Simulation summary

When triclinic Pb(HF)2(AsF6)2 (space group #2) is calculated with r2SCAN+rVV10 shifted to the HSE06 gap, the refractive index at 589 nm at 8° to the c axis is 1.46, the real part of the refractive index at 589 nm with the electric field 26° off the a axis is 1.46 and the refractive index at 589 nm for light polarized at 43° to b is 1.48.
We ran HSE06 on monoclinic MnFe3B4 (space group #15) and found that its calculated band gap Eg is 0.00 eV.
When Hf2RhAl3 (space group P63/mmc) is calculated with r2SCAN, the L* is 77, the redness (a*) is 0.00, the b* value is 6 and the colour coordinate C* (CIELAB) is 6.
We ran r2SCAN+SOC on electrons as charge carriers in orthorhombic BaSn3Te4 (space group #65) (remark: The undoped crystal's own electrons and holes change the coefficient by 10 μV/K or more up to 10¹⁸ per cm³ at 600 K and up to 10¹⁹ at 900 K, and the second set's often at heavier doping and lower temperature too. Those values hang on the gap, and on giving electrons and holes the same relaxation time. r2SCAN usually makes a gap too narrow. HSE06 gives these bands a gap of 0.41 eV) and found that its maximum power factor divided by relaxation time at 300 K is 16 ×10¹⁰ W/(m K² s), its maximum power factor divided by relaxation time at 600 K is 57 ×10¹⁰ W/(m K² s) and its maximum power factor divided by relaxation time at 900 K is 110 ×10¹⁰ W/(m K² s).
When YbFe6Ga6 (space group Immm) is calculated with r2SCAN, the 5d orbital population per Yb atom (occupied states) is 2.5, the EF-referenced center of mass of the occupied Yb 5d partial DOS is -3.55 eV, the 4f orbital population per Yb atom (occupied states) is 13.6, the EF-referenced center of mass of the occupied Yb 4f partial DOS is -0.36 eV, the 3d orbital population per Fe atom (occupied states) is 6.8 and the EF-referenced center of mass of the occupied Fe 3d partial DOS is -2.39 eV.
When monoclinic C12H8MnN8 (space group #4) is calculated with r2SCAN+rVV10, the 3d orbital population per Mn atom (occupied states) is 5.2, the mean energy of the filled manganese 3d states measured from the valence band edge is -1.89 eV, the 2p orbital population per C atom (occupied states) is 2.4, the mean energy of the filled carbon 2p states measured from the valence band edge is -5.91 eV, the 2p orbital population per N atom (occupied states) is 3.3 and the mean energy of the filled nitrogen 2p states measured from the valence band edge is -5.14 eV.
We ran r2SCAN on tetragonal Mg2PdSi2 (space group #127) and found that its imaginary part of the interband dielectric function at 0.5 eV is 10, its imaginary part of the interband dielectric function at 0.75 eV is 5.2, its imaginary part of the interband dielectric function at 1 eV is 4.6, its imaginary part of the interband dielectric function at 1.25 eV is 6.5, its imaginary part of the interband dielectric function at 1.5 eV is 9.3 and its imaginary part of the interband dielectric function at 2 eV is 22.
We ran HSE06 on orthorhombic Li4SnS4 (space group #62) and found that its calculated band gap Eg is 3.48 eV. Experimentally, Li4SnS4 (Pnma) has a band gap of 3.54 eV (orthorhombic).
We ran r2SCAN with HSE06 band edges on a film of ZrSi on AlSb(110) (remark: this method failed a lab check: a barrier's change between two contacts on one III–V crystal; this method failed a lab check: a barrier's change between two nitrides or other such compounds on Si or Ge) and found that its n-type barrier height is 0.83 eV and its p-type barrier height is 0.74 eV.
When monoclinic Cs2Rb2RhO4 (space group #12) is calculated with r2SCAN, the magnitude of CQ(Rb) is 27.4 MHz, the highest zero-field quadrupole resonance frequency of the Rb nuclei is 13.9 MHz, the electric field gradient Vzz at Rh is 12.1 ×10²¹ V/m², the asymmetry parameter η of the Rh EFG tensor is 0.01, the electric field gradient Vzz at O is -7.26 ×10²¹ V/m² and the asymmetry parameter η of the O EFG tensor is 0.12.
When Mn substituting for Ga in hexagonal YGaO3 (space group P63cm) (1 in 6) is calculated with HSE06, the calculated largest eigenvalue gap in the neighborhood of the Fermi level is 3.595 eV, the calculated energy gap between occupied and unoccupied states is 3.595 eV, the net spin magnetic moment per cell is 4 μ_B and the highest spin magnetic moment among all atomic sites is 3.434 μ_B.
When tetragonal Cr6CuPt (space group #115) (superlattice with a 2 + 2 repeat) is calculated with SevenNet-0 (machine-learned potential), the bulk modulus K is 252 GPa.